{"compound": "Li2AlBS4", "space_group": "I-4", "method": "DFT-r2SCAN", "DOS effective mass md* of the conduction band [m_0]": 0.44, "effective DOS Nc (T = 300 K) [cm^-3]": 7.4e+18, "energy of the next conduction band above the lowest one [eV]": 1.68, "hole effective mass [m_0]": 1.1, "valence band DOS mass [m_0]": 1.1, "effective density of states in the valence band at 300 K [cm^-3]": 3e+19}